{"formula": "rhombohedral Y8PTe4Se3", "sg": "R-3m, No. 166", "xc": "r2SCAN+rVV10", "ρλ figure of merit along the worst transport axis [×10⁻¹⁶ Ω m²]": 47.8}
{"formula": "Ta3AlC2 MAX phase", "xc": "r2SCAN", "net magnetic moment μ [μB per atom]": 0.00}